r2SCAN meta-GGA predicts that KAgS (Pnma) has a magnetic moment of 0.00 μB per formula unit.
r2SCAN+rVV10 gives LaZrSn (I4/mmm) a magnetic moment of 1.8 μB/formula unit.
r2SCAN meta-GGA gives WCoBe2 (P4mm) a net moment per formula unit of 0.00 μB.
r2SCAN meta-GGA gives double perovskite Cs2KInF6 a magnetic moment per formula unit of 0.00 μB.
PBE+U gives V7NiO12F4 (Cm) (remark: another spin order may be lower) a total moment μ_tot of 10.99 μB per formula unit.
HSE06 hybrid DFT predicts that MgMn3SeSTe2 (Pm) (remark: not the ground state) has a magnetic moment per formula unit of 15.00 μB.
r2SCAN meta-GGA predicts that TiFe7 (Pmmm) has a magnetic moment per formula unit of 15.99 μB.
r2SCAN meta-GGA predicts that Sr3GeN3 (R-3) has a magnetic moment of 0.00 μB per formula unit.
r2SCAN+U gives LiMnF4·H2O (Pnma) a magnetic moment per formula unit of 4.00 μB.
PBEsol+U+SOC predicts that B2 ErZn (remark: another spin order may be lower) has a total magnetic moment per formula unit of 3.01 μB.
r2SCAN meta-GGA gives Ti7WSnO (C222_1) a total spin moment of 0.00 μB per formula unit.
r2SCAN meta-GGA gives NiFe2Se4 (C2/m) a total spin moment of 4.61 μB per formula unit.